crystal; space group; theory; result
trigonal Na2BaCoV2O8; P-3; r2SCAN+U; "shear modulus 34.0 GPa; Young's modulus 89.3 GPa; Poisson ratio 0.31; density 4.21 g/cm³; hydrostatic bulk modulus 79.1 GPa; universal anisotropy index 0.30"
Ag2MgGeS4; I-4; r2SCAN; "shear modulus 16 GPa; Young's modulus 45 GPa"